Computed values

K₅InSe₄ in Pbca by r2SCAN+rVV10 -> enthalpy of formation -1.22 eV per atom
NaAg₂AcF₈ in I422 by r²SCAN -> energy above the hull (EAH) 27 meV/atom, E_coh 4.11 eV per atom, theoretical density 5.64 g/cm^3, energy of formation including the spin-orbit interaction -2.660 eV per atom
NiTi2O5 in Cmcm by HSE06 -> high-frequency relative permittivity 4.81, optical index n 2.19, n_max − n_min 0.105, electronic zero-frequency reflectivity R(0) 0.140, α_e 12.1 Å³ per formula unit
YbNi₄Ga in Cmmm by r²SCAN -> calculated VBM–CBM gap 0.00 eV